Simulation summary

When SrFeTeO6 in C2 is calculated with HSE06, the magnetic moment per atom is 0.0 μB/atom.

We ran r²SCAN+rVV10 on Cd3AsCl3 in Pnma and found that its magnetic moment per atom is 0.0 μB/atom.

When MnO in Cm (at 8 GPa) is calculated with PBEsol (remark: doubtful: it relaxed to a cell whose proportions differ from the given one's by over 8%), the magnetic moment per atom is 0.0 μB/atom.

We ran r²SCAN+rVV10 on Tm4LuOsTe4 in P-1 (remark: 4f moments left out) and found that its magnetic moment per atom is 0.0 μB/atom.

When FeCo4Pt6Ni in Pmm2 is calculated with HSE06 (remark: doubtful: the cell isn't fully relaxed), the magnetic moment per atom is 1.3 μB/atom.

We ran r²SCAN+U on CuTiO2 in Imma and found that its magnetic moment per atom is 0.0 μB/atom.

When CoPt2Ni5 in I4/mmm (+1.5% uniaxial strain along [001]) is calculated with r2SCAN, the magnetic moment per atom is 0.8 μB/atom.

We ran r²SCAN+rVV10 on Cu8Ge in I4/mmm and found that its magnetic moment per atom is 0.0 μB/atom.